First-principles data

* La3Cu2Zn9 (Immm): r²SCAN mean atoms-in-molecules (AIM) basin volume for La 22.3 Å^3, mean atoms-in-molecules (AIM) basin volume for Cu 16.7 Å^3, mean atoms-in-molecules (AIM) basin volume for Zn 18.0 Å^3